Stillinger-Weber (force field) predicts that ordered Cd0.6Hg0.4Se [R3m] has a unit cell volume (hexagonal axes, 30 atoms) of 836.0 Å³ and a volume per atom of 27.87 Å³.

r2SCAN predicts that Al2Ge [P21/m] has a unit cell volume (Z = 6) of 344.7 Å³ and a volume per atom of 19.15 Å³.

r2SCAN gives HfCa3O5 [P63/mmc] a unit cell volume of 261.4 Å³ and a number of atoms in the cell of 18.

r2SCAN predicts that 3c-Fe7Se8 has a unit cell volume (Z = 3) of 826.7 Å³.

r²SCAN+rVV10 predicts that Ga2FeNiS5 [R3m] has a unit cell volume (hexagonal axes) of 500.3 Å³ and a number of formula units Z of 3.

r²SCAN+D3(BJ) gives Hf3Te2 [I4/mmm] a unit cell volume (Z = 2) of 246.8 Å³.

MACE-MPA-0 (machine-learned potential) gives BiAu2In [Pm] (remark: doubtful: it relaxed to a cell whose proportions differ from the given one's by over 8%) a unit cell volume (Z = 1) of 94.53 Å³.

r2SCAN predicts that CdCrO7S [P-1] has a unit cell volume (Z = 2) of 350.2 Å³.

r²SCAN+rVV10 gives Sn4AlCsS10 [P-1] a unit cell volume (32 atoms) of 827.2 Å³.

TPSS predicts that PbMg4Ge [P4/mmm] has a unit cell volume (Z = 1) of 144.7 Å³.

SevenNet-l3i5 (machine-learned potential) gives Nb5Ge [Cmmm] (remark: doubtful: it relaxed to a cell whose proportions differ from the given one's by over 8%) a unit cell volume (Z = 2) of 214.3 Å³.

PET-OMat-S (machine-learned potential) gives NbZrTaN3 [P3m1] a unit cell volume of 67.83 Å³ and a number of formula units Z of 1.